Computed values

When BaDy2NiO5 in Immm is calculated with r2SCAN meta-GGA, the mean field temperature without 4f moments is 273 K and the Curie Weiss temperature without 4f moments is -258 K.